Computed values

Compound, Symmetry, Theory, Net moment per formula unit [μB]
intermetallic VRh8, I4/mmm, r2SCAN, 0.00